DFT results

CoNiAs in F-43m, (110) surface, 9.5 Å film by GGA-PBEsol -> density of states within about 0.2 eV of the Fermi level 0.660 states/eV per atom
α-lithium gallate by r²SCAN -> energy above hull 38 meV/atom, cohesive energy 4.70 eV/atom, density 5.13 g/cm³; vs expt.: LiGaO2 (orthorhombic, class 2mm, Pna21): density 4.19 g/cm³
Li6RuN4 in P42/nmc by r²SCAN -> hole mass (in the ab plane) 2.8 m_e, hole mass (along c) 9.6 m_e
magnesium iron fluoride MgFeF4 in C2/c, no. 15, oxygen-for-fluorine substitution (next to 1 Fe and 2 Mg), 1-in-16 replacement by r2SCAN+rVV10 -> net spin moment of the cell 17 μB, largest spin moment on one atom 3.961 μB
YAuSnTe3 in P21/m by r2SCAN+rVV10 -> hole mass (along b) 0.24 m_e, hole mass (at 19° from [10−1]) 0.48 m_e, hole mass (at 9° from [101]) 0.77 m_e
Sc2MgPd2 intermetallic in Immm, no. 71 by r²SCAN -> interband ε2 (3 eV) 9.5, interband ε2 (5 eV) 8.7
lanthanum yttrium zinc silicide LaY2Zn4Si4 in Immm, no. 71 by r²SCAN -> calculated band gap 0.00 eV
Pm-3m YPt3(110) on P63/mmc TiSe(10-10) by r2SCAN+rVV10 -> work of separation 2.64 J/m², shortest distance across 2.39 Å, contact potential 1.01 eV
copper magnesium tin selenide in P-42m, no. 111, n-type conduction by HSE06 + spin-orbit coupling -> highest power factor over relaxation time (with a coefficient of at least 100 microvolt per K, 300 K) 1.8 ×10¹⁰ W/(m K² s), highest power factor over relaxation time (with a coefficient of at least 100 microvolt per K, 600 K) 7.0 ×10¹⁰ W/(m K² s)
Mg6RhAg5 in Immm by r²SCAN -> reflectance (450 nm) 72 %, reflectance (550 nm) 62 %, reflectance (633 nm) 70 %, reflectance (650 nm) 72 %
lanthanum silver oxide LaAgO2 in P63/mmc, no. 194 by HISS -> volume 19.4 Å³/atom
PtSe2 monolayer on a Nb2CS2 electrode by r2SCAN+rVV10 with HSE06 band edges (remark: this method failed a lab check: a barrier's change between two contacts, against spectra) -> electron barrier 1.335 eV, hole barrier 0.406 eV
LiY2AuO2Te2 in P-4m2, no. 115, +1.6% strain applied along the [100] axis by r²SCAN -> volume 19.9 Å³/atom
MgAu2Al intermetallic in P63/mmc, no. 194 by HISS+SOC -> calculated band gap 0.00 eV
SbO(PO4) in P212121, no. 19 by r²SCAN -> mean Bader basin volume (Sb) 8.5 Å³, mean Bader basin volume (P) 2.7 Å³, mean Bader basin volume (O) 15.0 Å³
yttrium iridium aluminum germanide Y2Ir4AlGe3 in P-4m2, no. 115 by r²SCAN -> bulk modulus 172 GPa
Rb3La3US8 in R-3m by r2SCAN+rVV10 -> energy of formation -2.10 eV/atom
lanthanum iridium arsenide LaIrAs in I41md, no. 109 by r²SCAN (remark: metallic, and in good metals electrons carry most of the heat) -> electronic thermal conductivity by Wiedemann Franz at 300 K 6.6 W/(m K), bulk over shear modulus 3.51, longitudinal sound speed 4.12 km/s, transverse sound speed 1.87 km/s, mean sound speed 2.11 km/s, Debye temperature 224 K, minimum lattice thermal conductivity 0.55 W/(m K)
LaGaSi in P3m1 by r²SCAN -> unscreened plasma energy of free electrons 3.01 eV, least unscreened plasma energy over polarisations 2.69 eV, lowest plasmon 13.92 eV, sunlight absorbed by an opaque piece 47 %, daylight through a 10 nm film 30 %, width of hyperbolic range 0.00 eV
indium titanate in Pnma, no. 62 by r²SCAN -> bulk over shear modulus 2.25, longitudinal sound speed 6.84 km/s, transverse sound speed 3.62 km/s, mean sound speed 4.04 km/s, Debye temperature 527 K, minimum lattice thermal conductivity 1.5 W/(m K)
Cu2ZrTe2Se in C2/m, no. 12, n-type conduction by HSE06 + spin-orbit coupling -> Seebeck coefficient at 300 K (doping 1e+18 per cm³) -510 μV/K, Seebeck coefficient at 300 K (doping 1e+19 per cm³) -313 μV/K, Seebeck coefficient at 300 K (doping 1e+20 per cm³) -132 μV/K
ordered Ag2Se0.5S0.5 in P4mm, no. 99 by r²SCAN -> largest longitudinal e 0.08 C/m², size of hydrostatic d 1.9 pC/N, largest thickness coupling k2 0.1 %
CaSb2VO6 in R3 by PBE+U -> energy of formation -2.24 eV/atom
calcium iridium chloride CaIrCl6 in C2/m, no. 12 by HSE -> sizes of the largest moments within atomic spheres (Ir) 0.58 μB
Ba6Mg23 intermetallic in Fm-3m, no. 225 by r²SCAN -> highest phonon frequency 250 cm-1, mean phonon frequency 145 cm-1, Debye temperature of the mean phonon frequency 278 K, widest phonon gap 18 cm-1, zero point energy 27.0 meV/atom, isochoric specific heat at 298 K 0.500 J/(g K)
Y6Ge2PTe3 in C2/m, no. 12 by r2SCAN+rVV10 -> daylight through a 10 nm film 43 %, width of hyperbolic range 0.00 eV, mean interband ε2 from 800 to 2500 nm 4.0
titanium palladium nitride Ti3PdN in Imma, no. 74 by r²SCAN -> colour CIELAB (L*) 76, colour CIELAB (a*) 3, colour CIELAB (b*) 2, colour CIELAB (C*) 3
SrZr(BO3)2 in R-3, no. 148 by HSE -> calculated band gap 6.53 eV
SnGe2As4 in P-42m, no. 111 by r2SCAN+rVV10 -> field gradient Vzz (Sn) -0.66 ×10²¹ V/m², field gradient's asymmetry (Sn) 0.00, field gradient Vzz (Ge) -0.43 ×10²¹ V/m², field gradient's asymmetry (Ge) 0.26, quadrupole coupling size (Ge) 2.06 MHz, highest NQR line (Ge) 0.341 MHz
ZrSe2 in P21/m by GGA-PBEsol -> calculated band gap 0.32 eV; vs expt.: ZrSe2 (1T, P-3m1): band gap 1.1 eV
Si0.19B0.28N0.53 glass (3.127 g/cc) by r2SCAN+rVV10 (remark: a learned potential made the glass) -> Young's modulus 352 GPa, mean bond length 1.623 Å, formation energy -0.965 eV/atom, pressure 2.3 GPa
strontium platinum oxide Sr2Pt3O8 in C2/m, no. 12 by r²SCAN -> strongest infrared line 529 cm-1, strongest infrared line's intensity 1284 km/mol, total infrared intensity 6448 km/mol, highest polar longitudinal frequency 651 cm-1